RuAl2 [Fddd] | r²SCAN | average ion-clamped dielectric constant 19.50
C4O2S4 [P21/c] | rVV10 | hole conductivity effective mass (directional harmonic mean) 3.009 m0